Computed values

When F7InSn (space group P2_1/c, no. 14) is calculated with r2SCAN, the electron Fröhlich coupling constant is 3.29, the e⁻ polaron binding energy is 158 meV, the electron polaron mass is 0.87 m_e and the average energy of the polar longitudinal-optic modes is 46 meV. We ran r2SCAN on KBrF4 (potassium tetrafluorobromate) (space group I4/mcm, no. 140) and found that its electron Fröhlich coupling constant is 5.94, its hole Fröhlich coupling constant is 32.1 and its average energy of the polar longitudinal-optic modes is 40 meV. When In2MgS2Se2 (space group R-3m, no. 166) is calculated with r2SCAN+rVV10 and r2SCAN, the electron Fröhlich coupling constant is 0.715, the e⁻ polaron binding energy is 19 meV, the electron polaron mass is 0.19 m_e, the hole Fröhlich coupling constant is 2.88 and the binding energy E_pol of a hole polaron is 79 meV. We ran r2SCAN on CuLaO3 (space group Ama2, no. 40) and found that its electron Fröhlich coupling constant is 2.98, its e⁻ polaron binding energy is 144 meV, its electron polaron mass is 5.5 m_e, its hole Fröhlich coupling constant is 3.86, its binding energy E_pol of a hole polaron is 189 meV and its m* (hole polaron) is 13 m_e. When Sn(SO4)2·2H2O (space group P21/c) is calculated with r2SCAN+rVV10 and r2SCAN, the electron Fröhlich coupling constant is 3.23, the e⁻ polaron binding energy is 225 meV, the electron polaron mass is 1.7 m_e, the hole Fröhlich coupling constant is 8.58 and the average energy of the polar longitudinal-optic modes is 67 meV. We ran r2SCAN on Mg4NaO12V3 (space group I-42d, no. 122) and found that its electron Fröhlich coupling constant is 8.91, its hole Fröhlich coupling constant is 7.41 and its average energy of the polar longitudinal-optic modes is 74 meV. We ran r2SCAN on Na2O6SnTe (space group P-31c, no. 163) and found that its electron Fröhlich coupling constant is 2.14, its e⁻ polaron binding energy is 127 meV, its electron polaron mass is 0.65 m_e, its hole Fröhlich coupling constant is 11.0 and its average energy of the polar longitudinal-optic modes is 58 meV. When ErS2Tl (space group R-3m, no. 166) is calculated with r2SCAN+rVV10 and r2SCAN, the electron Fröhlich coupling constant is 2.35, the e⁻ polaron binding energy is 69 meV, the electron polaron mass is 1.6 m_e, the hole Fröhlich coupling constant is 1.43, the binding energy E_pol of a hole polaron is 42 meV and the m* (hole polaron) is 0.46 m_e. We ran r2SCAN on IrSbTe (space group P2_13, no. 198) and found that its electron Fröhlich coupling constant is 0.319, its e⁻ polaron binding energy is 7.7 meV, its electron polaron mass is 1.1 m_e, its hole Fröhlich coupling constant is 0.177, its binding energy E_pol of a hole polaron is 4.3 meV and its m* (hole polaron) is 0.30 m_e. We ran r2SCAN on O7S2Sr2 (space group Cm, no. 8) and found that its electron Fröhlich coupling constant is 5.95, its hole Fröhlich coupling constant is 13.6 and its average energy of the polar longitudinal-optic modes is 45 meV. When AuInS2 (space group R-3m, no. 166) is calculated with r2SCAN, the electron Fröhlich coupling constant is 0.616, the e⁻ polaron binding energy is 16 meV, the electron polaron mass is 0.24 m_e, the hole Fröhlich coupling constant is 1.19, the binding energy E_pol of a hole polaron is 31 meV and the m* (hole polaron) is 0.82 m_e. We ran r2SCAN+rVV10 and r2SCAN on TlBiSe2 (thallium bismuth selenide) (space group R-3m, no. 166) and found that its electron Fröhlich coupling constant is 0.471, its e⁻ polaron binding energy is 8.4 meV, its electron polaron mass is 0.13 m_e, its hole Fröhlich coupling constant is 0.503, its binding energy E_pol of a hole polaron is 8.9 meV and its m* (hole polaron) is 0.15 m_e. When Lu2Mo3O12 (space group C2/c) is calculated with r2SCAN, the electron Fröhlich coupling constant is 4.80, the e⁻ polaron binding energy is 300 meV and the average energy of the polar longitudinal-optic modes is 58 meV. When CuAu-I ordered In0.5Ga0.5As (space group P-4m2, no. 115) is calculated with r2SCAN+rVV10 and r2SCAN, the electron Fröhlich coupling constant is 0.047, the e⁻ polaron binding energy is 1.5 meV, the electron polaron mass is 0.029 m_e, the hole Fröhlich coupling constant is 0.141, the binding energy E_pol of a hole polaron is 4.3 meV and the m* (hole polaron) is 0.29 m_e. We ran r2SCAN+rVV10 and r2SCAN on C3H8ON2 (space group Fdd2, no. 43) and found that its electron Fröhlich coupling constant is 1.84, its e⁻ polaron binding energy is 100 meV, its electron polaron mass is 1.3 m_e, its hole Fröhlich coupling constant is 3.48 and its binding energy E_pol of a hole polaron is 192 meV. When Al12CaO27Si4 (space group P-3, no. 147) is calculated with r2SCAN, the electron Fröhlich coupling constant is 2.09, the e⁻ polaron binding energy is 190 meV, the electron polaron mass is 0.69 m_e and the average energy of the polar longitudinal-optic modes is 88 meV. When CdK4P2 (space group R-3m, no. 166) is calculated with r2SCAN+rVV10 and r2SCAN, the electron Fröhlich coupling constant is 1.26, the e⁻ polaron binding energy is 29 meV, the electron polaron mass is 0.36 m_e, the hole Fröhlich coupling constant is 4.07, the binding energy E_pol of a hole polaron is 96 meV and the average energy of the polar longitudinal-optic modes is 22 meV. We ran r2SCAN on Ga2Ge2O7 (space group P2_1/c, no. 14) and found that its electron Fröhlich coupling constant is 2.01, its e⁻ polaron binding energy is 110 meV, its electron polaron mass is 0.46 m_e and its average energy of the polar longitudinal-optic modes is 53 meV. We ran r2SCAN on Sn3GeO5 (space group P21) and found that its electron Fröhlich coupling constant is 2.56, its e⁻ polaron binding energy is 97 meV, its electron polaron mass is 1.4 m_e, its hole Fröhlich coupling constant is 2.70, its binding energy E_pol of a hole polaron is 101 meV and its m* (hole polaron) is 1.5 m_e. We ran r2SCAN+rVV10 and r2SCAN on Sr5N2Se2 (space group C2/m) and found that its electron Fröhlich coupling constant is 1.33, its e⁻ polaron binding energy is 46 meV, its electron polaron mass is 0.36 m_e, its hole Fröhlich coupling constant is 3.31, its binding energy E_pol of a hole polaron is 117 meV and its m* (hole polaron) is 3.5 m_e. We ran r2SCAN+rVV10 and r2SCAN on KI (space group Pm-3m) and found that its electron Fröhlich coupling constant is 2.93, its e⁻ polaron binding energy is 50 meV, its electron polaron mass is 0.54 m_e, its hole Fröhlich coupling constant is 5.56 and its average energy of the polar longitudinal-optic modes is 16 meV. When BaCuSi2P3 (space group P21/m) is calculated with r2SCAN, the electron Fröhlich coupling constant is 0.780, the e⁻ polaron binding energy is 17 meV, the electron polaron mass is 0.46 m_e, the hole Fröhlich coupling constant is 0.884, the binding energy E_pol of a hole polaron is 20 meV and the m* (hole polaron) is 0.69 m_e. When BiHfRh (space group F-43m, no. 216) is calculated with r2SCAN, the electron Fröhlich coupling constant is 0.131, the e⁻ polaron binding energy is 3.4 meV, the electron polaron mass is 0.17 m_e, the hole Fröhlich coupling constant is 0.215, the binding energy E_pol of a hole polaron is 5.6 meV and the m* (hole polaron) is 0.47 m_e. We ran r2SCAN on Au3Sb4Y3 (space group I-43d, no. 220) and found that its electron Fröhlich coupling constant is 0.194, its e⁻ polaron binding energy is 2.9 meV, its electron polaron mass is 0.30 m_e, its hole Fröhlich coupling constant is 0.343, its binding energy E_pol of a hole polaron is 5.1 meV and its m* (hole polaron) is 0.87 m_e.